Computed values

Q: What does r²SCAN give for Pr2Ir3Al9 (space group Cmcm)?
A: The K is 134 GPa, the shear modulus μ is 88 GPa and the Young's modulus (Y) is 216 GPa.